Compound	Space group	System	Theory	Area-weighted surface energy of the Wulff shape (MLIP-relaxed slabs, no DFT relaxation) [J m-2]	Percentage area of the dominant form in the equilibrium habit, from slabs optimised with a machine-learned interatomic potential and not DFT [%]	Wulff shape flatness (MLIP-relaxed slabs, no DFT relaxation)	Equilibrium crystal shape (ECS) elongation from MLFF-relaxed slabs without DFT relaxation	Wulff particle sphericity Ψ (surface slabs relaxed by a machine-learning force field, not DFT)	Proportion of the equilibrium habit covered by {310} faces, based on MLP-relaxed slabs without DFT re-relaxation [%]
CrNi5	No. 12	face: (3 1 0)	a learned potential, on slabs that it relaxed and DFT didn't	2.64	27	1	1.01	0.95	26